CsPbIO6 (space group P312) / r2SCAN+rVV10 / cell volume V (9 atoms) 170.9 Å³
cubic Mg1 S4 Zn3 (space group Pm-3m) / SevenNet-0 (machine-learned potential) / cell volume 136.2 Å³ / number of formula units Z 1 / volume per atom 17.02 Å³
trigonal B1 Ba2 I1 O3 (space group P-3m1) / r²SCAN / cell volume V 319.5 Å³ / number of atoms in the cell 14 / volume per atom 22.82 Å³
rhombohedral B4 Ir1 (space group R-3m) / TM / conventional cell volume (hexagonal axes) 123.1 Å³ / number of atoms in the cell 15 / volume per atom 8.205 Å³
trigonal Al1 Co2 La1 O5 (space group P3) / r2SCAN+U / conventional cell volume (Z = 6) 615.1 Å³
tetragonal O6 Pb2 Sn1 Zr1 (space group P4/mmm) / PBEsol / unit cell volume 138.9 Å³ / number of formula units Z 1
trigonal Pb3 S6 Sn1 Zn2 (space group P3m1) / HSE06 (remark: doubtful: it relaxed to a cell whose proportions differ from the given one's by over 8%) / cell volume (12 atoms) 303.0 Å³ / volume per atom 25.25 Å³
monoclinic Au6 In2 Sn1 (space group C2/m) / r²SCAN / unit cell volume (18 atoms) 360.5 Å³ / volume per atom 20.03 Å³
scheelite-type CaMoO4 (space group I4_1/a) / CHGNet 0.3.0 (machine-learned potential) / unit cell volume 326.5 Å³ / number of atoms in the cell 24
tetragonal Ge3 Os2 (space group P-4c2) / r2SCAN+rVV10 / cell volume V (Z = 4) 307.4 Å³
monoclinic Cs1 La1 O12 P4 (space group P2_1) / BEEF-vdW / conventional cell volume 612.4 Å³ / number of atoms in the cell 36 / volume per atom 17.01 Å³
cubic Cr1 Ga12 (space group Im-3) / HSE06 / conventional cell volume 426.9 Å³ / number of atoms in the cell 26
orthorhombic Au1 In1 Se1 (space group Cmme) / PBE / unit cell volume 417.2 Å³ / number of formula units Z 4
triclinic Ca1 Cd3 Na4 O10 Zr2 (space group P-1) / PBE0 / unit cell volume 256.0 Å³ / number of atoms in the cell 20
tetragonal Sn1 Te1 Y2 (space group P4/mmm) / r2SCAN+rVV10 / cell volume 117.8 Å³ / number of atoms in the cell 4
monoclinic Cu1 La2 O5 Sr1 (space group C2/m) / r²SCAN / cell volume V 272.0 Å³ / number of formula units Z 2
orthorhombic Co2 Ho6 Sn1 (space group Immm) / PBE / cell volume V 888.1 Å³ / number of atoms in the cell 36 / volume per atom 24.67 Å³
cubic Li2 O1 (space group Pn-3m) / RPBE / cell volume V (Z = 2) 78.26 Å³ / volume per atom 13.04 Å³
rhombohedral Cd1 Mg1 O4 Zn2 (space group R3m) / PBEsol / cell volume V (hexagonal axes) 308.2 Å³ / number of formula units Z 3
monoclinic Cd2 Hg2 S1 Se1 Te2 (space group Pm) / PBEsol / unit cell volume 243.2 Å³ / number of formula units Z 1
fluorite-type AuGa2 / r2SCAN, at 300 K with vibrations / cell volume (Z = 4) 230.3 Å³
Sr3Ir4In4 (space group I-43m) / r²SCAN / volume of the unit cell 542.3 Å³ / number of atoms in the cell 22
C12H10I3N2Sb (space group P-1) / r2SCAN+rVV10 / unit-cell volume 822.1 Å³ / number of atoms in the cell 56 / volume per atom 14.68 Å³
tetragonal Mo6 Nb1 Ti1 (space group P4/mmm) / r²SCAN / volume of the unit cell 127.1 Å³ / number of formula units Z 1